Simulation summary

Crystal; Space group; Method; Remark; Total magnetic moment per formula unit [μB]
UCo2P2; P4/nmm; DFT (r2SCAN); -; 0.00
AmO2; I41/amd; PBEsol+U; another spin order may be lower; 5.00
Sb3O2Se3; I4/mmm; r²SCAN+rVV10; -; 0.00
D019 WCo3; P63/mmc; r²SCAN+rVV10; other calculations of this phase find no net moment; 1.62
HfCoIrSi2; Cmme; DFT (r2SCAN); -; 0.44
Ni5Ge; Cmmm; DFT-LDA; -; 0.00
CaCu5-type YFe5; P6/mmm; DFT (r2SCAN); -; 12.13
KBO2; Fd-3m; DFT (r2SCAN); -; 0.00
Mn2PdO6; P-31m; r²SCAN+U; -; 0.00
Ti4RuCoCu2; P4mm; DFT (PBEsol); another spin order may be lower; 0.72
Ba18AgN6F17; P1; r²SCANh; -; 0.00
MnTa2S6; C2/m; DFT-LDA; other calculations of this phase find no net moment; 1.18
Dy4Cu6S9; P-3m1; DFT (r2SCAN); 4f moments left out; 0.00
BaAc8Ir4; C2/m; DFT (r2SCAN); -; 0.00
CsAlS2; C2/c; DFT (r2SCAN); -; 0.00
BaThSbS; P4/nmm; DFT-LDA; -; 0.00
hexagonal InGaO3; P63/mmc; hybrid DFT (HSE06); -; 0.00
CeB2C2; P4/mbm; DFT (r2SCAN); -; 0.00
L12 HfPt3; Pm-3m; BEEF-vdW; -; 0.00
KLiSO4; R3; hybrid DFT (HSE06); -; 0.00
RbLiMnCl4; P21/m; r²SCAN+U+rVV10; -; 0.00
LaAlN2; I-42d; HSE06+D3; -; 0.00
TiMo6S8; P1; DFT (r2SCAN); -; 0.00
La2Rh4FeSb3; P-4m2; revTPSS; another spin order may be lower; 3.03
LaHf15N8; Imm2; DFT (r2SCAN); -; 0.00
PdHf8C4Br8; P3m1; DFT (PBEsol); -; 0.00
UCo2AsN; Cmcm; DFT (r2SCAN); -; 0.00
Ca8Mn15CoSb16; Cm; r²SCANh; -; 8.0
Ti2GeO6; P-31m; B3LYP; -; 0.00
TaW8; I4/mmm; DFT (r2SCAN); -; 0.00
NiSi8As8S7; P1; r²SCAN+rVV10; -; 0.00
LaSbO4; P21/c; r²SCAN+rVV10; -; 0.00